Calculated properties

formula; symmetry; system; theory; formation energy [eV/atom]; lab value
cubic LiPt7; Fm-3m, #225; -; DFT (PBE); -0.3; -
monoclinic PtPoO4; P21/c, #14; -; r²SCAN+rVV10; -0.9; -
orthorhombic CaIrO4; Fdd2, #43; -; r2SCAN meta-GGA; -1.5; -
triclinic Ba2Al6S11; P1, #1; -; HSEsol; -1.5; -
tetragonal MgAlGe; P4/nmm, #129; -; r2SCAN meta-GGA; 0.0; -
triclinic KB2AsO6; P1, #1; ISPIN = 1; r2SCAN meta-GGA; -2.1; -
rocksalt magnesium monosulfide; Fm-3m, #225; -; PET-OMat-S (machine-learned potential); -1.4; formation enthalpy = -333 kJ/mol
SmAuBi2; P4/nmm; -; r²SCAN+rVV10; -0.6; -
TlSe-type InGaTe2; -; -; r²SCAN+rVV10; -0.3; -
MoHg2P2S2; P-3m1; -; r²SCAN+rVV10; -0.4; -
orthorhombic PbBr2 (plumbous bromide); Pnnm, #58; -; r2SCAN meta-GGA; -1.0; PbBr2 (PbCl2 type, Pnma): formation enthalpy = -0.957 eV/atom (298 K)
monoclinic GaP2H3; Cc, #9; -; r2SCAN meta-GGA; -0.1; -